At the r²SCAN level, Fe2La3B2N3 (I4/mmm, No. 139) shows a density of states within about 0.2 eV of the Fermi energy of 0.297 states/eV per atom, a spin polarization P close to the Fermi level of -5.32 % and a maximum spin magnetic moment on a single atom of 2.141 μB.
At the r²SCAN level, CuSnS2 (Pmna, No. 53) shows a density of states within about 0.2 eV of the Fermi energy of 0.454 states/eV per atom.
According to DFT-LDA, LaCu2Al (R-3m) has a density of states within about 0.2 eV of the Fermi energy of 0.755 states/eV per atom and a ⟨v_F⟩ of 3.734 10⁵ m/s.
According to MS2, NbHfC2 (R3m, No. 160) (on the lattice of TiNbC2) has a density of states within about 0.2 eV of the Fermi energy of 0.454 states/eV per atom and a ⟨v_F⟩ of 3.286 10⁵ m/s.
At the SCAN level, AuSrAs (P-6m2, No. 187) (on the lattice of SrAuP) shows a density of states within about 0.2 eV of the Fermi energy of 0.191 states/eV per atom.
At the HISS+SOC level, AlLa2Y (P4mm) shows a density of states within about 0.2 eV of the Fermi energy of 0.795 states/eV per atom and a ⟨v_F⟩ of 3.364 10⁵ m/s.
At the TPSS level, BaCaSnBiO6 (F-43m) shows a density of states within about 0.2 eV of the Fermi energy of 0.109 states/eV per atom.
At the vdW-DF2 level, Ag6SrAs2 (P4/mmm, No. 123) shows a density of states within about 0.2 eV of the Fermi energy of 0.317 states/eV per atom.